First-principles data

compound	symmetry	functional	phonon entropy S_ph(50 K) [J/(mol K)]	phonon entropy S_ph(100 K) [J/(mol K)]	phonon entropy S_ph(200 K) [J/(mol K)]	phonon entropy S_ph(298 K) [J/(mol K)]	phonon entropy S_ph(600 K) [J/(mol K)]	phonon entropy S_ph(1000 K) [J/(mol K)]
AuAlS₂	P6₃/mmc	r2SCAN	18.4	41.6	83.6	116.0	180.8	230.8
Mg6ZrO8	Fm-3m	r2SCAN	4	34	138	240	464	646
YBr₃	R3̄	r²SCAN+rVV10	37.6	82.4	142.4	180.0	248.8	299.6
Rb₂KTl₃Cl₆	C2/m	r²SCAN+rVV10	139	293	484	599	806	959
gillespite II (BaFeSi₄O₁₀)	-	r²SCAN+U	29	85	195	288	502	686
Cs₂KRhF₆	Fm3̄m	r2SCAN	51	129	248	332	495	619
ZnIn₂Se₂S₂	P1	r²SCAN+rVV10	36.4	93.8	184.8	247.8	365.4	453.6
Sr₂MgIrO₆	I4/m	r2SCAN	17	60	148	220	372	494
ZrPdSi	Pnma	r2SCAN	5.1	23.1	58.5	84.3	133.8	171.3
orthorhombic MnCoSi	-	r2SCAN	2.7	15.6	45.9	69.9	118.2	155.7
LiCu2BP2O8(OH)2	C2/c	r2SCAN	14	59	164	257	482	682
CaGa2Al2	I4/mmm	r2SCAN	13.0	48.5	112.0	156.5	240.5	303.5